We ran DFT (PBEsol) on ordered NiGe₀.₅Si₀.₅ in Pmn2₁ and found that its cell volume V is 99.97 Å³, its number of atoms in the cell is 8 and its volume per atom is 12.50 Å³. When Tl2InI3 in Cmmm is calculated with WC, the unit cell volume is 425.4 Å³, the number of formula units Z is 2 and the volume per atom is 35.45 Å³. When Ga₂SiSe in Cm is calculated with r2SCAN meta-GGA, the unit cell volume (8 atoms) is 185.7 Å³. We ran PBE+U on V₂PbSr₃O₉ in P6̄2c and found that its volume of the conventional unit cell (30 atoms) is 450.6 Å³. When Al₂ScN₃ in Immm is calculated with LAK, the volume of the conventional unit cell is 114.2 Å³, the number of atoms in the cell is 12 and the volume per atom is 9.516 Å³. When MoSi2-type FeAl2 in I4/mmm is calculated with r2SCAN meta-GGA, the unit cell volume (Z = 2) is 75.90 Å³. We ran r2SCAN+rVV10 on CsVSe2S in P-1 and found that its cell volume V (10 atoms) is 286.5 Å³. When GaRu₂P in P4/mmm is calculated with PET-MAD-S 1.6 (machine-learned potential), the volume of the unit cell (Z = 1) is 51.52 Å³ and the volume per atom is 12.88 Å³. We ran r2SCAN meta-GGA on TaRb₂Br₆ in Fm3̄m and found that its unit-cell volume (Z = 4) is 1192 Å³. We ran PET-OMAD-S (machine-learned potential) on BaAl2Te4 in I422 and found that its unit cell volume (Z = 2) is 476.7 Å³. We ran DFT (PBE) on ordered Al₀.₅In₀.₅N in P3m1 and found that its cell volume is 53.01 Å³ and its number of atoms in the cell is 4. When SnMgO₂ in P4mm is calculated with r2SCAN+D3(BJ), the cell volume (Z = 1) is 69.01 Å³. When Al₃Au₂Si₅ in C2/c is calculated with r2SCAN meta-GGA, the unit cell volume (Z = 16) is 3093 Å³. When φ-In₂Ag is calculated with SevenNet-0 (machine-learned potential), the unit cell volume is 282.7 Å³ and the number of atoms in the cell is 12. When Np₂ThF₁₁ in Ibam is calculated with r2SCAN+U, the conventional cell volume is 1024 Å³, the number of atoms in the cell is 56 and the volume per atom is 18.28 Å³. When Sn₂GeGa in Cm is calculated with DFT (PBEsol), the unit cell volume (Z = 2) is 178.7 Å³.